DFT results

formula; space group; system; theory; result
ScWN3; Pna2_1, #33; -; r²SCAN; E_f -1.1 eV per atom
HfMoN2F2; P-4m2, #115; at the lattice parameters of HfZrN2F2; revPBE; largest local spin magnetic moment μ_spin 1.786 μ_B
PbHgSe2; -; two-dimensional crystal, in-plane ε_xx = ε_yy = +1.5%; GGA-PBEsol; lowest zone-centre optic mode frequency (negative when imaginary) 10.51 1/cm
GdAgPb6; Fm-3m; -; r²SCAN; E_f -0.1 eV per atom